Simulation summary

[r2SCAN] ScNbO₄ (scandium niobate) in P2₁2₁2: unit-cell volume (12 atoms) = 140.2 Å³
[r2SCANh] O₃TiTl₂ in Cmcm: unit-cell volume = 406.6 Å³, number of atoms in the cell = 24, volume per atom = 16.94 Å³
[PET-OMat-S (machine-learned potential)] InAs (indium(III) arsenide): unit-cell volume (Z = 4) = 237.4 Å³, volume per atom = 29.67 Å³
[r2SCAN] Li₃SbO₄ (lithium orthoantimonate) in P-1: unit-cell volume = 150.1 Å³, number of formula units Z = 2